| Compound | Symmetry | Method | Result |
|---|---|---|---|
| CaIn$_2$SnCl$_6$ | R3 | r2SCAN+rVV10 | ⟨q$_{Bader}$⟩(Ca) 1.60 e; ⟨q$_{Bader}$⟩(In) 0.80 e; ⟨q$_{Bader}$⟩(Sn) 1.36 e; ⟨q$_{Bader}$⟩(Cl) -0.76 e |
| CaLaPdZn | F$\bar{4}$3m | r2SCAN meta-GGA | ⟨q$_{Bader}$⟩(Ca) 1.31 e; ⟨q$_{Bader}$⟩(La) 1.27 e; ⟨q$_{Bader}$⟩(Pd) -1.62 e; ⟨q$_{Bader}$⟩(Zn) -0.96 e |